First-principles data

| formula | symmetry | method | ħω_p (minimum over directions) [eV] | maximum directional plasma frequency ωp,max [eV] | root mean square Fermi velocity [10⁵ m/s] | resistivity × mean free path (ρλ) [10⁻¹⁶ Ω m²] | resistivity × electron MFP, best axis [10⁻¹⁶ Ω m²] | resistivity × electron MFP, worst axis [10⁻¹⁶ Ω m²] |
|---|---|---|---|---|---|---|---|---|
| Nb2CP | P63/mmc | r2SCAN | 4.96 | 5.61 | 6.42 | 12.4 | 11.4 | 12.9 |
| YPt2Si | Pnma | PBE | 2.25 | 3.09 | 3.59 | 23.9 | 20.4 | 36.7 |
| hexagonal S2 Sn1 Ta1 | P63/mmc, #194 | r2SCAN | 2.54 | 5.00 | 8.27 | 25.3 | 19.3 | 65.4 |
| La3NiN | Pnma | PBEsol | 1.88 | 2.25 | 2.10 | 27.3 | 22.7 | 30.8 |